Calculated properties

## PbFCl-type PmOCl
DFT-r2SCAN results
remark: 4f levels left out
calculated band gap: 5.26 eV

## Rh$_5$Ni$_4$Fe$_4$ (I4/m, tetragonal)
DFT-r2SCAN results
volume: 12.5 Å³ per atom

## Tl$_6$TeO$_6$ (R$\bar{3}$, rhombohedral)
DFT-r2SCAN results
vibrational free energy (50 K): 37 meV/atom
vibrational free energy (100 K): 30 meV/atom
vibrational free energy (200 K): 4 meV/atom
vibrational free energy (298 K): -31 meV/atom
vibrational free energy (600 K): -179 meV/atom
vibrational free energy (1000 K): -434 meV/atom

## Ag$_2$GeO$_3$ (P2$_1$2$_1$2$_1$, orthorhombic), Ga$_\text{Ge}$ center, in equilibrium with the phases into which the crystal would decompose
r2SCAN with HSE06 band edges results
remark: further charges may be stable
formation energy with Fermi level at valence band top (charge -1): 1.54 eV

## PaBaCsO$_4$ (I4mm, tetragonal)
DFT-HSE06 results
calculated least direct gap: 5.05 eV
calculated band gap with spin-orbit coupling: 4.65 eV
calculated least direct gap with spin-orbit coupling: 4.69 eV

## Ba2MgBiSb (Cmc21), (010) surface, ending in Ba over Bi
r2SCAN+rVV10 results
outer atoms move out from slab middle (Ba): -0.28 Å

## LiNb3O8 (Cmcm), interstitial H
DD-RSH-CAM results
remark: further charges may be stable
transition level above valence band (+1/0): 5.00 eV
transition level below conduction band (+1/0): 0.75 eV

## La4Te3S4 (C2/m)
r2SCAN+rVV10 results
elastic constant (C11): 79.1 GPa
elastic constant (C12): 37.1 GPa
elastic constant (C13): 32.8 GPa
elastic constant (C22): 71.5 GPa
elastic constant (C23): 35.7 GPa
elastic constant (C33): 77.5 GPa